We ran DFT-r2SCAN on TlNd(CN)4 in P4/nbm and found that its mass per unit volume is 4.29 g cm⁻³ and its formation energy ΔEcp relative to the most competing phases is 528 meV per atom. We ran r2SCAN+rVV10 on CdF6Pd in No. 148 and found that its mass per unit volume is 5.31 g cm⁻³, its formation energy ΔEcp relative to the most competing phases is -73 meV per atom and its cohesive energy (E_coh) is 3.28 eV per atom. In the lab, CdF6Pd (R-3) shows a density of 5.07 g/cm³ (LiSbF6 type, direct density measurement). When Bi2SiO5 in Cmc21 is calculated with DFT-r2SCAN, the mass per unit volume is 7.82 g cm⁻³, the formation energy ΔEcp relative to the most competing phases is 11 meV per atom and the cohesive energy (E_coh) is 4.91 eV per atom. We ran DFT-r2SCAN on BBaF2GaO3 in No. 176 and found that its mass per unit volume is 5.08 g cm⁻³, its formation energy ΔEcp relative to the most competing phases is -23 meV per atom and its cohesive energy (E_coh) is 5.72 eV per atom. When TiNb3O6 in R-3 is calculated with DFT-PBE, the mass per unit volume is 5.29 g cm⁻³, the formation energy ΔEcp relative to the most competing phases is -68 meV per atom and the cohesive energy (E_coh) is 7.05 eV per atom. When ClGe2IN2 in No. 7 is calculated with rev-vdW-DF2, the mass per unit volume is 4.18 g cm⁻³ and the formation energy ΔEcp relative to the most competing phases is 45 meV per atom. We ran r2SCAN+rVV10 on As2Au3NaRb2 in No. 11 and found that its mass per unit volume is 7.27 g cm⁻³, its formation energy ΔEcp relative to the most competing phases is 17 meV per atom and its cohesive energy (E_coh) is 3.04 eV per atom. When Ca3N3Rh in No. 176 is calculated with DFT-PBEsol, the mass per unit volume is 3.96 g cm⁻³ and the Fermi-level density of states is 0.57 per eV per atom. We ran DFT-r2SCAN on BKNa2P2 in No. 139 and found that its mass per unit volume is 1.70 g cm⁻³, its formation energy ΔEcp relative to the most competing phases is 22 meV per atom and its cohesive energy (E_coh) is 3.14 eV per atom. We ran DFT-r2SCAN on GdGePt in No. 62 and found that its mass per unit volume is 11.89 g cm⁻³, its cohesive energy (E_coh) is 5.70 eV per atom and its Fermi-level density of states is 0.44 per eV per atom. When GdBe4B in P6/mmm is calculated with DFT-r2SCAN, the mass per unit volume is 5.08 g cm⁻³, the cohesive energy (E_coh) is 4.29 eV per atom and the Fermi-level density of states is 0.11 per eV per atom. We ran DFT-r2SCAN on N5NbTa2 in No. 63 and found that its mass per unit volume is 8.52 g cm⁻³ and its cohesive energy (E_coh) is 6.99 eV per atom. We ran DFT-r2SCAN on CsH2P3O9 in P1 and found that its mass per unit volume is 2.41 g cm⁻³ and its cohesive energy (E_coh) is 4.80 eV per atom. We ran r2SCAN+U+rVV10 on K3Na2Mn5O10 in P21/m and found that its mass per unit volume is 4.11 g cm⁻³ and its formation energy ΔEcp relative to the most competing phases is 9 meV per atom. When orthorhombic Ba2O7P2 is calculated with DFT-r2SCAN, the mass per unit volume is 4.10 g cm⁻³, the formation energy ΔEcp relative to the most competing phases is -25 meV per atom and the cohesive energy (E_coh) is 5.81 eV per atom. Experimentally, it has a density of 3.9 g/cm³ (orthorhombic, 293 K). We ran DFT-r2SCAN on LiAuAl2 in Fm-3m and found that its mass per unit volume is 7.19 g cm⁻³, its cohesive energy (E_coh) is 3.43 eV per atom and its Fermi-level density of states is 0.17 per eV per atom. We ran DFT-r2SCAN on Cd5(BO3)3Cl in Cm and found that its mass per unit volume is 5.66 g cm⁻³, its formation energy ΔEcp relative to the most competing phases is 4 meV per atom and its cohesive energy (E_coh) is 4.69 eV per atom. When YNiSb in F-43m is calculated with r2SCAN+rVV10, the mass per unit volume is 7.13 g cm⁻³, the formation energy ΔEcp relative to the most competing phases is -60 meV per atom and the cohesive energy (E_coh) is 5.01 eV per atom. When Cl6KMn2 in No. 162 is calculated with DFT-PBE, the mass per unit volume is 2.38 g cm⁻³, the formation energy ΔEcp relative to the most competing phases is 2 meV per atom, the cohesive energy (E_coh) is 3.20 eV per atom and the Fermi-level density of states is 0.54 per eV per atom. We ran DFT-r2SCAN on V2GaN in P63/mmc and found that its mass per unit volume is 6.68 g cm⁻³, its formation energy ΔEcp relative to the most competing phases is 0 meV per atom and its cohesive energy (E_coh) is 5.10 eV per atom. When Ba2CuPdO4 in Amm2 is calculated with r2SCAN+rVV10, the mass per unit volume is 6.34 g cm⁻³, the formation energy ΔEcp relative to the most competing phases is 36 meV per atom and the cohesive energy (E_coh) is 4.91 eV per atom. When Na3O4V in No. 31 is calculated with DFT-r2SCAN, the mass per unit volume is 2.60 g cm⁻³ and the cohesive energy (E_coh) is 4.75 eV per atom. When Na3O4V (cubic) is measured, the density is 2.722 g/cm³. When Cs2LiLuCl6 in Fm-3m is calculated with r2SCAN+rVV10, the mass per unit volume is 4.01 g cm⁻³, the formation energy ΔEcp relative to the most competing phases is -27 meV per atom and the cohesive energy (E_coh) is 4.08 eV per atom. We ran r2SCAN+rVV10 on PtRb2Se5 in No. 11 and found that its mass per unit volume is 5.63 g cm⁻³, its formation energy ΔEcp relative to the most competing phases is 49 meV per atom and its cohesive energy (E_coh) is 3.38 eV per atom. When NV in No. 194 is calculated with DFT-r2SCAN, the mass per unit volume is 6.37 g cm⁻³, the formation energy ΔEcp relative to the most competing phases is 40 meV per atom, the cohesive energy (E_coh) is 6.04 eV per atom and the Fermi-level density of states is 0.24 per eV per atom. Experiment gives NV (NaCl type, Fm-3m) a density of 6.102 g/cm³ (X-ray density). Experiment gives NV (cubic, Fm-3m) a cohesive energy of 6.24 eV per atom (atomization enthalpy at 298 K, thermochemical cycle). When B33 NiTi is calculated with DFT-r2SCAN, the mass per unit volume is 6.54 g cm⁻³, the formation energy ΔEcp relative to the most competing phases is -32 meV per atom, the cohesive energy (E_coh) is 5.07 eV per atom and the Fermi-level density of states is 0.39 per eV per atom. In the lab, NiTi (austenite, Pm-3m) shows a density of 6.45 g/cm³ (typical value for wire). When BeLiO4Ta in No. 82 is calculated with DFT-PBE, the mass per unit volume is 4.97 g cm⁻³, the formation energy ΔEcp relative to the most competing phases is 105 meV per atom and the cohesive energy (E_coh) is 6.32 eV per atom. We ran r2SCAN+rVV10 on CsLaF4 in P4mm and found that its mass per unit volume is 5.33 g cm⁻³, its formation energy ΔEcp relative to the most competing phases is 95 meV per atom and its cohesive energy (E_coh) is 5.37 eV per atom. When Na3VCl6 in P21/c is calculated with r2SCAN+U, the mass per unit volume is 2.45 g cm⁻³ and the formation energy ΔEcp relative to the most competing phases is 8 meV per atom. When LiTaCo2H6 in Fm-3m is calculated with DFT-r2SCAN, the mass per unit volume is 7.76 g cm⁻³, the cohesive energy (E_coh) is 3.33 eV per atom and the Fermi-level density of states is 0.35 per eV per atom. When O2TiZr5 in No. 25 is calculated with DFT-r2SCAN, the mass per unit volume is 6.53 g cm⁻³, the formation energy ΔEcp relative to the most competing phases is 23 meV per atom, the cohesive energy (E_coh) is 6.36 eV per atom and the Fermi-level density of states is 0.47 per eV per atom. When BaNiO3-type BaSe3Ti is calculated with r2SCAN+rVV10, the mass per unit volume is 5.46 g cm⁻³, the formation energy ΔEcp relative to the most competing phases is 5 meV per atom, the cohesive energy (E_coh) is 4.82 eV per atom and the Fermi-level density of states is 0.22 per eV per atom.